DFT results

According to HSE06, ordered Cd₀.₂₅Hg₀.₅Zn₀.₂₅Te₀.₅S₀.₅ [Cm] has a unit-cell volume of 458.6 Å³ and a number of atoms in the cell of 16.
At the r2SCAN level, Mn₄RbS₈ [R3̄m] shows a unit-cell volume (hexagonal axes) of 987.1 Å³ and a number of formula units Z of 3.
At the SevenNet-0 (machine-learned potential) level, NiFe₅Hf₆ [Immm] (remark: doubtful: it relaxed to a cell whose proportions differ from the given one's by over 8%) shows a unit-cell volume of 374.1 Å³ and a number of atoms in the cell of 24.
According to r2SCAN, CsCl-type ScMg has a unit-cell volume (Z = 1) of 46.56 Å³.
At the r2SCAN+U level, FeCu₂F₆ [P1̄] shows a unit-cell volume (9 atoms) of 128.2 Å³.
At the MS2 level, PbNb₇ [I4/mmm] shows a unit-cell volume (16 atoms) of 299.4 Å³.
At the PBE0 level, KSeO4 [P-1] shows a unit-cell volume of 219.0 Å³ and a number of atoms in the cell of 12.
At the r2SCAN level, AuPd₃Ba₆ [P2₁/m] shows a unit-cell volume (Z = 2) of 772.6 Å³.
At the LDA level, Nb4RhCu [Cmmm] shows a unit-cell volume (Z = 2) of 189.1 Å³.
At the MACE-MPA-0 (machine-learned potential) level, B2 MnNi [Pm3̄m] shows a unit-cell volume of 25.26 Å³ and a number of atoms in the cell of 2.
According to r2SCAN, PtNi₃Si₄ [Pm] has a unit-cell volume of 101.8 Å³ and a number of formula units Z of 1.
At the r2SCAN level, Na2Er2B2SeO10 [P21/c] shows a unit-cell volume (Z = 2) of 385.2 Å³.
According to r2SCAN+D4, germanium(IV) sulfate [P3̄] has a unit-cell volume of 127.8 Å³, a number of formula units Z of 1 and a volume per atom of 11.62 Å³.
At the OFR2 level, villiaumite (sodium fluoride) shows a unit-cell volume of 96.80 Å³, a number of atoms in the cell of 8 and a volume per atom of 12.10 Å³.
At the r2SCAN level, TiRhInO₅ [P2₁/c] shows a unit-cell volume of 709.8 Å³, a number of atoms in the cell of 64 and a volume per atom of 11.09 Å³.
According to r2SCAN+rVV10, Cs2LiZrBr6 [R-3m] has a unit-cell volume (hexagonal axes) of 1917 Å³, a number of atoms in the cell of 60 and a volume per atom of 31.95 Å³.
According to HSE06, Pd₂Gd₂O₇ [Fd3̄m] has a unit-cell volume of 1058 Å³, a number of atoms in the cell of 88 and a volume per atom of 12.02 Å³.
According to r2SCAN, δ-Ni2Al3 [P-3m1] has a unit-cell volume (5 atoms) of 67.58 Å³ and a volume per atom of 13.52 Å³.
According to PBE, AgAl₃ [Pm3̄m] has a unit-cell volume (Z = 1) of 67.79 Å³.
At the PBEsol level, Tl₃SbS₃ [R3m] shows a unit-cell volume (hexagonal axes, Z = 3) of 561.2 Å³ and a volume per atom of 26.73 Å³.
At the r2SCAN+rVV10 level, Ba2Hf3S8 [C2/m] shows a unit-cell volume (Z = 2) of 699.1 Å³.
According to r2SCAN, MgMnAl [Pmmm] (remark: doubtful) has a unit-cell volume of 59.14 Å³ and a number of formula units Z of 1.
At the PET-MAD-S 1.6 (machine-learned potential) level, Ir₃Ti₂Ca [P4/mmm] shows a unit-cell volume (6 atoms) of 100.3 Å³.
At the vdW-DF3-opt1 level, GaIrSrBa [R3m] shows a unit-cell volume (hexagonal axes, 12 atoms) of 397.6 Å³.
At the BLYP level, Na4ClF3 [Pm-3m] shows a unit-cell volume of 132.8 Å³, a number of atoms in the cell of 8 and a volume per atom of 16.60 Å³.
At the r2SCAN+U level, MnSb₂O₄ [P4₂/mbc] shows a unit-cell volume (Z = 4) of 461.4 Å³.
At the PET-MAD-S 1.6 (machine-learned potential) level, AgTeCl₅F [I4mm] shows a unit-cell volume of 483.1 Å³ and a number of atoms in the cell of 16.
At the r2SCAN+D3(BJ)-ATM level, Bi₂ZnMg₂CaN₆ [P1] shows a unit-cell volume of 179.8 Å³ and a number of atoms in the cell of 12.
According to PBEsol, Hf₄P [Pm3̄m] has a unit-cell volume (5 atoms) of 110.1 Å³.
At the r2SCAN level, collinsite (Ca₂Mg(PO₄)₂·2H₂O) shows a unit-cell volume of 184.7 Å³ and a number of formula units Z of 1.
At the r2SCAN+U level, Ba2Fe2AlF11 [P32] shows a unit-cell volume of 664.3 Å³ and a number of atoms in the cell of 48.
At the MS-B86bl level, NiGaSn [F-43m] shows a unit-cell volume (Z = 4) of 206.9 Å³.